a-Hf₂₈.₂Sc₇.₃Al₄.₈O₂₉.₈N₂₉.₈
functional: r²SCAN+rVV10
remark: a learned potential made the glass
vibrational entropy at room temperature: 2.36 k_B per atom
E_ZPE: 70.2 meV atom⁻¹

Heusler TiCo₂Al (space group Fm3̄m)
functional: PBEsol+DMFT
coefficient of the T-linear term in the electronic heat capacity: 17.584 mJ/(mol K²)

Y₂InN (space group R3̄m)
functional: DFT-r2SCAN
hull distance: 97 meV atom⁻¹
cohesive energy (E_coh): 5.06 eV per atom
density of states at the Fermi level: 0.51 per eV per atom
γ_band: 4.84 mJ/(mol K²)
ρ_calc: 6.02 g/cm^3

SrLa₃ (space group P4/mmm)
functional: DFT-r2SCAN
hull distance: 71 meV atom⁻¹
cohesive energy (E_coh): 3.33 eV per atom
density of states at the Fermi level: 1.43 per eV per atom
γ_band: 13.48 mJ/(mol K²)
ρ_calc: 5.10 g/cm^3